Zr3Fe8Cu (R3m) / DFT-r2SCAN / energy above the hull (EAH): 73 meV per atom / cohesive energy E_c: 4.94 eV atom⁻¹ / N(E_F): 0.70 per eV per atom / unrenormalized Sommerfeld coefficient γ_0: 19.8 mJ/(mol K²) / D_calc: 7.64 g/cm3
Y-Sc-Ru compound YScRu (I4mm, No. 107) / DFT-r2SCAN / energy above the hull (EAH): 51 meV per atom / cohesive energy E_c: 5.21 eV atom⁻¹ / N(E_F): 0.38 per eV per atom / unrenormalized Sommerfeld coefficient γ_0: 2.67 mJ/(mol K²) / D_calc: 5.78 g/cm3
BaCaMg2Si2 (barium calcium magnesium silicide) (P-3m1, No. 164) / DFT-r2SCAN / C_V,m at 50 K: 42.0 J/(mol K) / C_V,m at 100 K: 89.4 J/(mol K) / C_V,m at 200 K: 127.8 J/(mol K) / C_V,m at 298 K: 139.2 J/(mol K) / C_V,m at 600 K: 147.0 J/(mol K) / C_V,m at 1000 K: 148.8 J/(mol K)
SnO2-In2O3 glass (31.6 mol% In2O3, balance SnO2) / r2SCAN+rVV10 (remark: a learned potential made the glass) / vibrational entropy at 300 K: 2.50 k_B per atom / zero-point vibrational energy: 65.1 meV per atom
MgTi2O4 (Fd-3m), +2% biaxial strain in the (110) plane / PBEsol+DMFT / Sommerfeld coefficient: 24.080 mJ/(mol K²)
W10O3N15 (Cm, No. 8) / a learned potential, quasi-harmonic to first order, at constant pressure, on a structure that the potential relaxed and DFT didn't / constant-pressure heat capacity at 300 K from a machine-learning potential: 448 J/(mol K)
Ti4InC2As (P-6m2) / PBEsol+DMFT / Sommerfeld coefficient: 10.080 mJ/(mol K²)
AuSbS (P213, No. 198) / DFT-r2SCAN / energy above the hull (EAH): 103 meV per atom / cohesive energy E_c: 3.05 eV atom⁻¹ / N(E_F): 0.62 per eV per atom / unrenormalized Sommerfeld coefficient γ_0: 4.38 mJ/(mol K²) / D_calc: 8.44 g/cm3 / E_form (SOC): -0.074 eV atom⁻¹
KMgIrCl6 (potassium magnesium iridium chloride) (P-31c, No. 163) / r2SCAN+rVV10 / C_V,m at 50 K: 63.0 J/(mol K) / C_V,m at 100 K: 128.7 J/(mol K) / C_V,m at 200 K: 188.1 J/(mol K) / C_V,m at 298 K: 206.1 J/(mol K) / C_V,m at 600 K: 219.6 J/(mol K) / C_V,m at 1000 K: 223.2 J/(mol K)
SrFe2O4 (strontium iron oxide) (P21/m, No. 11) / r2SCAN+U / C_V,m at 50 K: 16.1 J/(mol K) / C_V,m at 100 K: 54.6 J/(mol K) / C_V,m at 200 K: 112.7 J/(mol K) / C_V,m at 298 K: 140.0 J/(mol K) / C_V,m at 600 K: 164.5 J/(mol K) / C_V,m at 1000 K: 170.8 J/(mol K)
V12Ge3Sb (Pmmm, No. 47) / DFT-r2SCAN / energy above the hull (EAH): 10 meV per atom / cohesive energy E_c: 4.74 eV atom⁻¹ / N(E_F): 1.20 per eV per atom / unrenormalized Sommerfeld coefficient γ_0: 45.3 mJ/(mol K²) / D_calc: 7.22 g/cm3 / E_form (SOC): -0.348 eV atom⁻¹
VFePt2 (P4/mmm) / PBEsol+DMFT / Sommerfeld coefficient: 19.364 mJ/(mol K²)